Calculated properties

[r2SCAN+rVV10 shifted to the HSE06 gap] LaCeH₂Br₄ (P-6m2, #187): refractive index at 589 nm (across c) = 1.92, refractive index at 589 nm (along c) = 1.85
[r2SCAN shifted to the HSE06 gap] K3Y(BO3)2 (Pnnm): refractive index at 589 nm (along a) = 1.62, refractive index at 589 nm (along b) = 1.65, refractive index at 589 nm (along c) = 1.65
[r2SCAN+rVV10 shifted to the HSE06 gap] Ba₂HfS₄ (I4/mmm, #139): refractive index at 589 nm (across c) = 2.69, refractive index at 589 nm (along c) = 2.65
[r2SCAN shifted to the HSE06 gap] Ca₃Fe₂N₄ (Imm2, #44): refractive index at 589 nm (along a) = 2.50, refractive index at 589 nm (along b) = 3.41, refractive index at 589 nm (along c) = 2.67
[r2SCAN shifted to the HSE06 gap] Zr₂N₂Se (P-3m1, #164): refractive index at 589 nm (across c) = 3.14, refractive index at 589 nm (along c) = 3.21
[r2SCAN shifted to the HSE06 gap] Pr2O2Se (P-3m1): refractive index at 589 nm (across c) = 2.32, refractive index at 589 nm (along c) = 2.36
[r2SCAN shifted to the HSE06 gap] barium platinate (C2/m, #12): refractive index at 589 nm (along b) = 2.15, refractive index at 589 nm (nearly perpendicular to the bc plane) = 2.15, refractive index at 589 nm (at 4° from c) = 2.45
[r2SCAN shifted to the HSE06 gap] PaO(OH)Se (P2₁/m, #11): refractive index at 589 nm (at 9° from a) = 3.10, refractive index at 589 nm (nearly perpendicular to the ab plane) = 3.42, refractive index at 589 nm (along b) = 3.57
[r2SCAN shifted to the HSE06 gap] Tl₂BaTa₂O₇ (I4/mmm, #139): refractive index at 589 nm (across c) = 2.30, refractive index at 589 nm (along c) = 2.31
[r2SCAN+U shifted to the HSE06 gap] AgCoF₄ (C2/m, #12): refractive index at 589 nm (at 59° from a) = 1.97, refractive index at 589 nm (along b) = 2.08, refractive index at 589 nm (at 29° from c) = 2.56
[r2SCAN+rVV10 shifted to the HSE06 gap] MgHfCl6 (P-31c): refractive index at 589 nm (across c) = 1.86, refractive index at 589 nm (along c) = 1.84
[r2SCAN+rVV10 shifted to the HSE06 gap] Cs₂CeIn₂As₄ (C2/m, #12): refractive index at 589 nm (nearly perpendicular to the ab plane) = 3.07, refractive index at 589 nm (along b) = 3.52, refractive index at 589 nm (at 3° from a) = 3.82
[r2SCAN shifted to the HSE06 gap] Ba₂Cd(BO₃)₂ (C2/m, #12): refractive index at 589 nm (at 16° from c) = 1.78, refractive index at 589 nm (along b) = 1.84, refractive index at 589 nm (at 13° from a) = 1.84
[r2SCAN shifted to the HSE06 gap] magnesium tellurite (Pnma, #62): refractive index at 589 nm (along a) = 1.95, refractive index at 589 nm (along b) = 2.03, refractive index at 589 nm (along c) = 1.96
[r2SCAN+rVV10 shifted to the HSE06 gap] BiInSeS₂ (P2₁/m, #11): refractive index at 589 nm (at 33° from c) = 3.32, refractive index at 589 nm (at 27° from a) = 3.73, refractive index at 589 nm (along b) = 3.80
[r2SCAN+rVV10 shifted to the HSE06 gap] C11H11BrO2 (P-1): refractive index at 589 nm (at 43° from b) = 1.63, refractive index at 589 nm (at 18° from a) = 1.88, refractive index at 589 nm (at 39° from c) = 2.21
[r2SCAN+rVV10 shifted to the HSE06 gap] Na₂Zr(OH)₆ (P-3, #147): refractive index at 589 nm (across c) = 1.63, refractive index at 589 nm (along c) = 1.66
[r2SCAN+rVV10 shifted to the HSE06 gap] Li₂AcPuSe₄ (P2/m, #10): refractive index at 589 nm (nearly perpendicular to the bc plane) = 2.37, refractive index at 589 nm (at 6° from c) = 2.53, refractive index at 589 nm (along b) = 2.60
[r2SCAN shifted to the HSE06 gap + SOC] Bi₆ZnO₇(PO₄)₂ (C2, #5): refractive index at 589 nm (at 7° from a) = 2.19, refractive index at 589 nm (along b) = 2.25, refractive index at 589 nm (nearly perpendicular to the ab plane) = 2.26
[r2SCAN shifted to the HSE06 gap] Ba₃Be₂[B₄O₉(OH)](BO₃) (Cm, #8): refractive index at 589 nm (at 45° from a) = 1.63, refractive index at 589 nm (along b) = 1.68, refractive index at 589 nm (at 24° from c) = 1.68
[r2SCAN shifted to the HSE06 gap] Li₂HgP₄O₁₂ (P2₁/c, #14): refractive index at 589 nm (along a) = 1.63, refractive index at 589 nm (along b) = 1.66, refractive index at 589 nm (perpendicular to the ab plane) = 1.68
[r2SCAN shifted to the HSE06 gap] Nd3NbO7 (Pnma): refractive index at 589 nm (along a) = 2.09, refractive index at 589 nm (along b) = 2.15, refractive index at 589 nm (along c) = 2.11
[r2SCAN shifted to the HSE06 gap] CaScO(BO₃) (Pnma, #62): refractive index at 589 nm (along a) = 1.81, refractive index at 589 nm (along b) = 1.79, refractive index at 589 nm (along c) = 1.80
[r2SCAN+rVV10 shifted to the HSE06 gap] ScInSnCl6 (P312): refractive index at 589 nm (across c) = 2.10, refractive index at 589 nm (along c) = 2.01